Computed values

## alpha-Co2P2O7 [P21/c]
r2SCAN+U results
stiffness coefficient c46: -17.3 GPa

## Ca8In2Bi [C2/m]
r2SCAN results
stiffness coefficient c11: 37.4 GPa
stiffness coefficient c12: 17.5 GPa
stiffness coefficient c13: 14.8 GPa
stiffness coefficient c22: 54.7 GPa
stiffness coefficient c23: 20.4 GPa
stiffness coefficient c33: 44.2 GPa

## Nd2Mn3Sb4S12 [P-1]
r2SCAN results
stiffness coefficient c11: 82.3 GPa
stiffness coefficient c12: 26.5 GPa
stiffness coefficient c13: 24.5 GPa
stiffness coefficient c22: 71.0 GPa
stiffness coefficient c23: 29.2 GPa
stiffness coefficient c33: 83.5 GPa

## Ca4GeS5 [I4]
r2SCAN results
stiffness coefficient c11: 124 GPa
stiffness coefficient c12: 29.5 GPa
stiffness coefficient c13: 20.1 GPa
stiffness coefficient c33: 129 GPa
stiffness coefficient c44: 26.4 GPa
stiffness coefficient c66: 39.8 GPa

## Ca3Zn2Sn [Cmmm]
r2SCAN results
stiffness coefficient c11: 76.6 GPa
stiffness coefficient c12: 4.6 GPa
stiffness coefficient c13: 35.3 GPa
stiffness coefficient c22: 74.9 GPa
stiffness coefficient c23: 31.6 GPa
stiffness coefficient c33: 47.4 GPa

## C20H30N10P2PtS2 [P-1]
r2SCAN+rVV10 results
stiffness coefficient c24: 1.1 GPa
stiffness coefficient c25: -2.8 GPa
stiffness coefficient c26: -0.1 GPa
stiffness coefficient c34: 2.5 GPa
stiffness coefficient c35: -0.5 GPa
stiffness coefficient c36: 1.0 GPa

## Cu6GaGe [P-6m2]
r2SCAN results
stiffness coefficient c11: 209 GPa
stiffness coefficient c12: 117 GPa
stiffness coefficient c13: 105 GPa
stiffness coefficient c33: 246 GPa
stiffness coefficient c44: 52.6 GPa

## AgAlGeO4 [I-4]
r2SCAN results
stiffness coefficient c11: 115 GPa
stiffness coefficient c12: 56.8 GPa
stiffness coefficient c13: 67.0 GPa
stiffness coefficient c33: 94.8 GPa
stiffness coefficient c44: 29.7 GPa
stiffness coefficient c66: 30.3 GPa